Q: What does PBEsol+DMFT give for a (111) film of Ti6Al2C (about 14 Å thick (on the ordered crystal's own axes), with Cd for the outermost Al)?
A: The linear specific heat coefficient γ is 54.639 mJ/(mol K²).